First-principles data

Q: What does r2SCAN with HSE06 band edges give for a native O interstitial (O_i) in rhombohedral BiAlO3 (#161) (remark: further charges may be stable)?
A: The zero phonon line (hole capture at charge -2) is 2.33 eV, the relaxation energy (hole capture at charge -2) is 1.37 eV, the mean phonon energy (hole capture at charge -2) is 34 meV, the lower bound on the Huang Rhys factor (hole capture at charge -2) is 40.2, the classical barrier to nonradiative capture (hole capture at charge -2) is 0.17 eV and the emission peak if radiative (hole capture at charge -2) is 0.97 eV.

Q: What does DD-RSH-CAM give for substitutional W on the Ti site (W_Ti) in Pb2ZrTiO6 (#160)?
A: The zero phonon line (hole capture at charge +1) is 2.88 eV, the relaxation energy (hole capture at charge +1) is 1.08 eV, the mean phonon energy (hole capture at charge +1) is 83 meV, the classical barrier to nonradiative capture (hole capture at charge +1) is 0.76 eV, the emission peak if radiative (hole capture at charge +1) is 1.81 eV and the emission width at 300 K (hole capture at charge +1) is 0.73 eV.

Q: What does r2SCAN with HSE06 band edges give for N on O's site in Cd3SiO5 (P4/nmm) (site 8i at 0.25 0.56 0.3)?
A: The zero phonon line (hole capture at charge -1) is 1.57 eV.

Q: What does r2SCAN+rVV10 with HSE06 band edges give for a native W interstitial (W_i) in WO2Cl2 (#26)?
A: The zero phonon line (electron capture at charge +4) is 1.80 eV, the relaxation energy (electron capture at charge +4) is 0.01 eV, the emission peak if radiative (electron capture at charge +4) is 1.79 eV and the emission width at 300 K (electron capture at charge +4) is 0.05 eV.

Q: What does r2SCAN with HSE06 band edges give for a missing O atom (v_O) in huntite-type NdGa3(BO3)4 (18f site at (0.03, 0.22, 0.19))?
A: The zero phonon line (hole capture at charge -2) is 5.04 eV, the relaxation energy (hole capture at charge -2) is 1.85 eV, the mean phonon energy (hole capture at charge -2) is 68 meV, the lower bound on the Huang Rhys factor (hole capture at charge -2) is 27.3, the classical barrier to nonradiative capture (hole capture at charge -2) is 1.37 eV and the emission peak if radiative (hole capture at charge -2) is 3.19 eV.

Q: What does r2SCAN with HSE06 band edges give for F on O's site in Zn4V2O9 (P21) (site 2a at 0.01 0.18 0.08)?
A: The zero phonon line (hole capture at charge 0) is 2.92 eV and the mean phonon energy (hole capture at charge 0) is 73 meV.

Task: estimate the r2SCAN+rVV10 with HSE06 band edges result for a missing Sb atom (v_Sb) in K6Na3GaSb4 (#194) (Wyckoff position 2a (0, 0, 0)) (remark: further charges may be stable).
Answer: zero phonon line (hole capture at charge +1) 0.69 eV, relaxation energy (hole capture at charge +1) 0.20 eV, mean phonon energy (hole capture at charge +1) 17 meV, lower bound on the Huang Rhys factor (hole capture at charge +1) 11.6, classical barrier to nonradiative capture (hole capture at charge +1) 0.32 eV and emission peak if radiative (hole capture at charge +1) 0.50 eV

Task: estimate the r2SCAN+rVV10 with HSE06 band edges result for substitutional O on the I site (O_I) in Re6Se7I4 (#161) (Wyckoff position 6a (0, 0, 0.14)).
Answer: zero phonon line (electron capture at charge 0) 1.91 eV, relaxation energy (electron capture at charge 0) 0.07 eV, emission peak if radiative (electron capture at charge 0) 1.84 eV and emission width at 300 K (electron capture at charge 0) 0.14 eV

Task: estimate the r2SCAN with HSE06 band edges result for interstitial Ge in Ag2GeS3 (Cmc21) (remark: further charges may be stable).
Answer: zero phonon line (hole capture at charge 0) 0.95 eV, relaxation energy (hole capture at charge 0) 0.41 eV, mean phonon energy (hole capture at charge 0) 22 meV, lower bound on the Huang Rhys factor (hole capture at charge 0) 18.9, classical barrier to nonradiative capture (hole capture at charge 0) 0.18 eV and emission peak if radiative (hole capture at charge 0) 0.54 eV

Q: What does r2SCAN with HSE06 band edges give for a missing In atom (v_In) in InGa2N3 (#36) (remark: further charges may be stable)?
A: The zero phonon line (hole capture at charge -1) is 1.25 eV, the relaxation energy (hole capture at charge -1) is 0.28 eV, the mean phonon energy (hole capture at charge -1) is 45 meV, the lower bound on the Huang Rhys factor (hole capture at charge -1) is 6.3, the classical barrier to nonradiative capture (hole capture at charge -1) is 0.82 eV and the emission peak if radiative (hole capture at charge -1) is 0.96 eV.

Task: estimate the r2SCAN+rVV10 with HSE06 band edges result for interstitial Al in zinc-blende InP (F-43m).
Answer: zero phonon line (hole capture at charge +2) 0.71 eV, relaxation energy (hole capture at charge +2) 0.18 eV, mean phonon energy (hole capture at charge +2) 27 meV, lower bound on the Huang Rhys factor (hole capture at charge +2) 6.8, classical barrier to nonradiative capture (hole capture at charge +2) 0.38 eV and emission peak if radiative (hole capture at charge +2) 0.53 eV

Q: What does r2SCAN+rVV10 with HSE06 band edges give for interstitial Se in KCu2NbSe4 (Ama2)?
A: The zero phonon line (hole capture at charge -1) is 1.83 eV, the relaxation energy (hole capture at charge -1) is 0.67 eV, the mean phonon energy (hole capture at charge -1) is 16 meV, the lower bound on the Huang Rhys factor (hole capture at charge -1) is 42.0, the classical barrier to nonradiative capture (hole capture at charge -1) is 0.50 eV and the emission peak if radiative (hole capture at charge -1) is 1.16 eV.

Task: estimate the r2SCAN with HSE06 band edges result for O vacancy in GeSiO4 (P3121) (site 6c at 0.11 0.7 0.28) (remark: further charges may be stable).
Answer: zero phonon line (electron capture at charge +2) 3.90 eV, relaxation energy (electron capture at charge +2) 2.61 eV, mean phonon energy (electron capture at charge +2) 29 meV, lower bound on the Huang Rhys factor (electron capture at charge +2) 88.8, classical barrier to nonradiative capture (electron capture at charge +2) 0.16 eV and emission peak if radiative (electron capture at charge +2) 1.30 eV

Task: estimate the r2SCAN with HSE06 band edges result for substitutional Al on the C site (Al_C) in zinc-blende SiC (remark: further charges may be stable).
Answer: zero phonon line (hole capture at charge -1) 1.97 eV, relaxation energy (hole capture at charge -1) 0.30 eV, mean phonon energy (hole capture at charge -1) 78 meV, lower bound on the Huang Rhys factor (hole capture at charge -1) 3.8, classical barrier to nonradiative capture (hole capture at charge -1) 2.32 eV and emission peak if radiative (hole capture at charge -1) 1.67 eV

Q: What does r2SCAN+rVV10 with HSE06 band edges give for Y on Sb's site in orthorhombic Sb2Se3 (Pnma) (site 4c at 0.03 0.25 0.17) (remark: further charges may be stable)?
A: The zero phonon line (electron capture at charge +2) is 0.90 eV.

Task: estimate the DD-RSH-CAM result for a missing S atom (v_S) in 2H-WS2.
Answer: zero phonon line (hole capture at charge -1) 1.19 eV, relaxation energy (hole capture at charge -1) 0.10 eV, mean phonon energy (hole capture at charge -1) 24 meV, lower bound on the Huang Rhys factor (hole capture at charge -1) 4.0, classical barrier to nonradiative capture (hole capture at charge -1) 3.08 eV and emission peak if radiative (hole capture at charge -1) 1.09 eV

Q: What does r2SCAN+rVV10 with HSE06 band edges give for H at an interstitial site (H_i) in Rb3Tl2I5 (#12)?
A: The zero phonon line (electron capture at charge 0) is 2.01 eV, the relaxation energy (electron capture at charge 0) is 0.99 eV, the mean phonon energy (electron capture at charge 0) is 39 meV, the classical barrier to nonradiative capture (electron capture at charge 0) is 0.26 eV, the emission peak if radiative (electron capture at charge 0) is 1.02 eV and the emission width at 300 K (electron capture at charge 0) is 0.58 eV.

Q: What does r2SCAN with HSE06 band edges give for N on O's site in Sr2ZnO3 (Pnma) (site 4c at 0.02 0.25 0.4)?
A: The zero phonon line (hole capture at charge -1) is 2.24 eV, the relaxation energy (hole capture at charge -1) is 0.74 eV, the mean phonon energy (hole capture at charge -1) is 47 meV, the lower bound on the Huang Rhys factor (hole capture at charge -1) is 15.7, the classical barrier to nonradiative capture (hole capture at charge -1) is 0.76 eV and the emission peak if radiative (hole capture at charge -1) is 1.50 eV.

Task: estimate the r2SCAN+rVV10 with HSE06 band edges result for substitutional Sn on the Sb site (Sn_Sb) in SbAsO4 (#11).
Answer: zero phonon line (electron capture at charge 0) 2.82 eV, relaxation energy (electron capture at charge 0) 1.00 eV, mean phonon energy (electron capture at charge 0) 55 meV, lower bound on the Huang Rhys factor (electron capture at charge 0) 18.0, classical barrier to nonradiative capture (electron capture at charge 0) 0.83 eV and emission peak if radiative (electron capture at charge 0) 1.82 eV

Task: estimate the r2SCAN with HSE06 band edges result for N on O's site in Li2Ti6O13 (C2/m) (site 4i at 0.3 0 0.57) (remark: further charges may be stable).
Answer: zero phonon line (electron capture at charge 0) 2.99 eV, relaxation energy (electron capture at charge 0) 1.19 eV, mean phonon energy (electron capture at charge 0) 64 meV, lower bound on the Huang Rhys factor (electron capture at charge 0) 18.7 and emission peak if radiative (electron capture at charge 0) 1.80 eV

Task: estimate the r2SCAN with HSE06 band edges result for substitutional K on the In site (K_In) in ZnInGaO4 (#160) (remark: further charges may be stable).
Answer: zero phonon line (electron capture at charge -1) 1.79 eV, mean phonon energy (electron capture at charge -1) 47 meV and classical barrier to nonradiative capture (electron capture at charge -1) 0.24 eV

Q: What does HSE06 give for Rh on Hf's site in HfO2 (Pca21)?
A: The zero phonon line (hole capture at charge -2) is 3.59 eV, the relaxation energy (hole capture at charge -2) is 1.40 eV, the mean phonon energy (hole capture at charge -2) is 53 meV, the lower bound on the Huang Rhys factor (hole capture at charge -2) is 26.5, the classical barrier to nonradiative capture (hole capture at charge -2) is 0.87 eV and the emission peak if radiative (hole capture at charge -2) is 2.20 eV.

Q: What does r2SCAN with HSE06 band edges give for substitutional P on the N site (P_N) in Sr2CrN3 (#2) (Wyckoff 2i, at 0.13 0.35 0.74 in direct coordinates)?
A: The zero phonon line (hole capture at charge -1) is 1.49 eV, the relaxation energy (hole capture at charge -1) is 0.33 eV, the mean phonon energy (hole capture at charge -1) is 63 meV, the lower bound on the Huang Rhys factor (hole capture at charge -1) is 5.2, the classical barrier to nonradiative capture (hole capture at charge -1) is 1.04 eV and the emission peak if radiative (hole capture at charge -1) is 1.17 eV.

Q: What does r2SCAN with HSE06 band edges give for interstitial Ga in GaAl7O12 (R-3)?
A: The zero phonon line (hole capture at charge -1) is 5.42 eV, the relaxation energy (hole capture at charge -1) is 1.09 eV, the mean phonon energy (hole capture at charge -1) is 75 meV, the lower bound on the Huang Rhys factor (hole capture at charge -1) is 14.5, the classical barrier to nonradiative capture (hole capture at charge -1) is 4.33 eV and the emission peak if radiative (hole capture at charge -1) is 4.34 eV.

Task: estimate the r2SCAN with HSE06 band edges result for a missing As atom (v_As) in Mg2Si2AsP3 (#5).
Answer: zero phonon line (electron capture at charge +1) 1.03 eV, relaxation energy (electron capture at charge +1) 0.35 eV, mean phonon energy (electron capture at charge +1) 29 meV, lower bound on the Huang Rhys factor (electron capture at charge +1) 12.0, classical barrier to nonradiative capture (electron capture at charge +1) 0.33 eV and emission peak if radiative (electron capture at charge +1) 0.68 eV

Q: What does r2SCAN with HSE06 band edges give for substitutional La on the Ba site (La_Ba) in BaY4Si5O17 (#11)?
A: The zero phonon line (hole capture at charge 0) is 5.73 eV, the relaxation energy (hole capture at charge 0) is 1.23 eV, the mean phonon energy (hole capture at charge 0) is 62 meV, the lower bound on the Huang Rhys factor (hole capture at charge 0) is 19.8, the classical barrier to nonradiative capture (hole capture at charge 0) is 4.09 eV and the emission peak if radiative (hole capture at charge 0) is 4.49 eV.

Q: What does r2SCAN with HSE06 band edges give for substitutional Eu on the La site (Eu_La) in stillwellite-type LaSiBO5 (#144)?
A: The zero phonon line (electron capture at charge 0) is 3.68 eV, the relaxation energy (electron capture at charge 0) is 0.83 eV, the mean phonon energy (electron capture at charge 0) is 70 meV, the lower bound on the Huang Rhys factor (electron capture at charge 0) is 11.9, the classical barrier to nonradiative capture (electron capture at charge 0) is 2.45 eV and the emission peak if radiative (electron capture at charge 0) is 2.85 eV.

Q: What does r2SCAN with HSE06 band edges give for O vacancy in Sr2ZnWO6 (P21/c) (site 4e at 0.31 0.24 0.03) (remark: The perfect crystal gains by a distortion that a defect or a carrier set off in another calculation, so it is probably unstable at 0 K, and these numbers are for the undistorted form)?
A: The zero phonon line (hole capture at charge 0) is 3.55 eV, the relaxation energy (hole capture at charge 0) is 1.52 eV, the mean phonon energy (hole capture at charge 0) is 40 meV, the lower bound on the Huang Rhys factor (hole capture at charge 0) is 38.2, the classical barrier to nonradiative capture (hole capture at charge 0) is 0.67 eV and the emission peak if radiative (hole capture at charge 0) is 2.03 eV.

Q: What does r2SCAN with HSE06 band edges give for La on Sr's site in Sr6YAl(BO3)6 (R-3) (remark: further charges may be stable)?
A: The zero phonon line (hole capture at charge -1) is 5.60 eV, the relaxation energy (hole capture at charge -1) is 1.96 eV, the mean phonon energy (hole capture at charge -1) is 85 meV, the lower bound on the Huang Rhys factor (hole capture at charge -1) is 23.0, the classical barrier to nonradiative capture (hole capture at charge -1) is 1.69 eV and the emission peak if radiative (hole capture at charge -1) is 3.64 eV.

Task: estimate the r2SCAN+rVV10 with HSE06 band edges result for substitutional N on the S site (N_S) in Pd3P2S8 (#164) (Wyckoff 6i, at 0.18 0.82 0.19 in direct coordinates).
Answer: zero phonon line (electron capture at charge 0) 1.43 eV, relaxation energy (electron capture at charge 0) 0.29 eV, mean phonon energy (electron capture at charge 0) 49 meV, lower bound on the Huang Rhys factor (electron capture at charge 0) 5.9, classical barrier to nonradiative capture (electron capture at charge 0) 1.13 eV and emission peak if radiative (electron capture at charge 0) 1.14 eV

Q: What does r2SCAN with HSE06 band edges give for substitutional Al on the Sn site (Al_Sn) in SrSnSi3O9 (#188) (remark: further charges may be stable)?
A: The zero phonon line (electron capture at charge 0) is 3.84 eV, the relaxation energy (electron capture at charge 0) is 1.43 eV, the mean phonon energy (electron capture at charge 0) is 80 meV, the lower bound on the Huang Rhys factor (electron capture at charge 0) is 17.8, the classical barrier to nonradiative capture (electron capture at charge 0) is 1.01 eV and the emission peak if radiative (electron capture at charge 0) is 2.40 eV.

Q: What does r2SCAN with HSE06 band edges give for substitutional C on the O site (C_O) in B-Nb2O5 (8f site at (0.11, 0.45, 0.97))?
A: The zero phonon line (hole capture at charge -2) is 2.85 eV, the relaxation energy (hole capture at charge -2) is 0.92 eV, the mean phonon energy (hole capture at charge -2) is 62 meV, the classical barrier to nonradiative capture (hole capture at charge -2) is 1.01 eV, the emission peak if radiative (hole capture at charge -2) is 1.93 eV and the emission width at 300 K (hole capture at charge -2) is 0.62 eV.